First-principles data

[DFT-r2SCAN] Ag2Cs3F9La in P-3m1: cell volume (15 atoms) = 296.7 Å³
[DFT-PBEsol] B1 FNa: volume of the unit cell = 99.17 Å³, number of formula units Z = 4, volume per atom = 12.40 Å³
[SevenNet-0 (machine-learned potential)] Co8Fe4GeSi3 in Pm-3m: unit cell volume = 181.0 Å³, number of formula units Z = 1, volume per atom = 11.31 Å³
[PET-OMAD-S (machine-learned potential)] Hf2N5TiZr2 in I4mm: unit cell volume = 223.8 Å³, number of formula units Z = 2
[DFT-PBEsol] C6NbSi5 in P3m1: unit cell volume (12 atoms) = 131.2 Å³
[DFT-r2SCAN] Fe2MgNaO4 in R-3m: unit cell volume (hexagonal axes) = 241.7 Å³, number of atoms in the cell = 24
[DFT-PBEsol] AuPdSn8 in C222: unit cell volume (20 atoms) = 492.1 Å³, volume per atom = 24.61 Å³
[PET-MAD-S 1.6 (machine-learned potential)] CuV2 in P21/m: unit-cell volume (6 atoms) = 75.74 Å³
[DFT-PBEsol] TaSi4GeC4 in Cm: cell volume (20 atoms) = 250.9 Å³
[PBE+D3(BJ)] MoReSn2S8 in P3m1: conventional cell volume (12 atoms) = 234.9 Å³, volume per atom = 19.58 Å³
[PET-OMat-S (machine-learned potential)] FeSbV in P63/mmc: unit cell volume = 88.75 Å³, number of formula units Z = 2
[DFT-PBE] MgSe2Zn in P3m1: volume of the unit cell = 202.1 Å³, number of formula units Z = 2
[DFT-r2SCAN] AlFeGa in Pmmm: volume of the conventional unit cell (Z = 1) = 46.35 Å³
[DFT-r2SCAN] AgBaZn2 in R3m: unit-cell volume (hexagonal axes, Z = 3) = 307.5 Å³
[MACE-MPA-0 (machine-learned potential)] O2S2SnSr2 in C2/m: volume of the unit cell (Z = 2) = 281.8 Å³
[DFT-PBE] As2Fe in Pnnm: unit cell volume (6 atoms) = 92.23 Å³
[r2SCAN0] Al16Hf7NiO40 in P1: cell volume V (64 atoms) = 702.1 Å³, volume per atom = 10.97 Å³
[PBE+D3(BJ)] Cd6S3Se2Te in Cm: unit-cell volume = 675.8 Å³, number of atoms in the cell = 24
[DFT-PBEsol] Zr2HfO6 in I4/mmm: unit cell volume (18 atoms) = 193.5 Å³
[DFT-PBEsol] AgC2SbTi4 in P-6m2: unit-cell volume = 113.3 Å³, number of formula units Z = 1
[DFT-PBEsol] Hf3Zr in Pmm2: unit cell volume = 87.29 Å³, number of formula units Z = 1
[DFT-r2SCAN] AlCsN5Si2Ta in Cm: cell volume V (80 atoms) = 1729 Å³
[DFT-r2SCAN] Cd5Pt in P-6m2: unit cell volume (6 atoms) = 119.5 Å³
[SevenNet-l3i5 (machine-learned potential)] BaIn4Ge2Si in P4/mmm: conventional cell volume (8 atoms) = 216.6 Å³